Computed values

C49 HfSi2 [Cmcm] by PBEsol with the coupling to phonons => Sommerfeld coefficient γ 1.85 mJ/(mol K²)
orthorhombic Bi3Ba2 [Immm] by PBEsol with the coupling to phonons => Sommerfeld coefficient γ 11.02 mJ/(mol K²)
CaIr2Si2 [I4/mmm] by PBEsol with the coupling to phonons => Sommerfeld coefficient γ 3.92 mJ/(mol K²)
trigonal Pb7K2 [P-3m1] by PBEsol with the coupling to phonons => Sommerfeld coefficient γ 25.84 mJ/(mol K²)
LiTi2TcIn2 [P4/mmm] by PBEsol with the coupling to phonons => Sommerfeld coefficient γ 12.89 mJ/(mol K²)
cubic GaZr3 [Pm-3m] by PBEsol with the coupling to phonons => Sommerfeld coefficient γ 8.10 mJ/(mol K²)
TiCuAl2 [P4/mmm] by PBEsol with the coupling to phonons => Sommerfeld coefficient γ 5.23 mJ/(mol K²)
tetragonal InHgNb3Ti3 [P4mm] by PBEsol with the coupling to phonons => Sommerfeld coefficient γ 19.17 mJ/(mol K²)
tetragonal IrLaGe [I41md] by PBEsol with the coupling to phonons => Sommerfeld coefficient γ 5.73 mJ/(mol K²)
LaRh2Si2N [I4/mmm] by PBEsol with the coupling to phonons => Sommerfeld coefficient γ 7.93 mJ/(mol K²)